Simulation summary

Calculations on hexagonal Ag3F4 in P6_3/m with DFT (r2SCAN) yield an Ag–F nearest-neighbor distance of 2.21 angstrom.
With DFT (r2SCAN), we obtain for trigonal YbZn2P2 in P-3m1 a Zn–P nearest-neighbor distance of 2.42 angstrom and an Yb–P nearest-neighbor distance of 2.88 angstrom.
Calculations on orthorhombic CaEuO(BO3) in Pnma with DFT (r2SCAN) yield a B–O nearest-neighbor distance of 1.38 angstrom, a Ca–O nearest-neighbor distance of 2.22 angstrom and a Eu–O nearest-neighbor distance of 2.25 angstrom.
Calculations on La5Si3 in I4/mcm with DFT (r2SCAN) yield a nearest-neighbour La–La distance of 3.09 angstrom, a nearest-neighbour Si–Si distance of 3.09 angstrom and a La–Si nearest-neighbor distance of 3.12 angstrom.
With DFT (r2SCAN), we obtain for Mg2GaSn in P4/mmm a Mg–Ga nearest-neighbor distance of 3.07 angstrom and a Mg–Sn nearest-neighbor distance of 3.07 angstrom.
Calculations on orthorhombic Ge2(BF4)F3 in Pnma with r2SCAN+rVV10 yield a B–F nearest-neighbor distance of 1.40 angstrom and a Ge–F nearest-neighbor distance of 1.93 angstrom.
Calculations on orthorhombic Ag5BS4 in Pmmn with DFT (r2SCAN) yield a B–S nearest-neighbor distance of 1.93 angstrom and an Ag–S nearest-neighbor distance of 2.47 angstrom.
With DFT (r2SCAN), we obtain for cubic CaMgGa2 in Fm-3m a Ca–Ga nearest-neighbor distance of 3.02 angstrom and a Mg–Ga nearest-neighbor distance of 3.02 angstrom.